{"compound": "AlCr4", "space_group": "C2/m", "method": "HSE06", "unit cell volume [Å³]": 116.3, "number of atoms in the cell": 10}
{"compound": "ZnNi5Co6", "space_group": "P4/mmm", "method": "PBEsol", "unit cell volume (12 atoms) [Å³]": 126.7}
{"compound": "Al2GaAs3", "space_group": "P3m1", "method": "WC", "unit cell volume [Å³]": 139.6, "number of atoms in the cell": 6}
{"compound": "Ta2PtTi3", "space_group": "R-3m", "method": "EAM (force field)", "unit cell volume (hexagonal axes) [Å³]": 321.5, "number of atoms in the cell": 18}
{"compound": "Sn2PtS6", "space_group": "P-3m1", "method": "SCAN+rVV10", "unit cell volume (Z = 1) [Å³]": 195.7}
{"compound": "SrYAuSe3", "space_group": "P21/m", "method": "HSE06", "unit cell volume [Å³]": 313.3, "number of formula units Z": 2}
{"compound": "LuGe2", "space_group": "Cmcm", "method": "PBEsol", "unit cell volume [Å³]": 231.0, "number of atoms in the cell": 12}
{"compound": "MoP2", "space_group": "Cmc21", "method": "r2SCAN-L", "unit cell volume (12 atoms) [Å³]": 179.2, "volume per atom [Å³]": 14.93}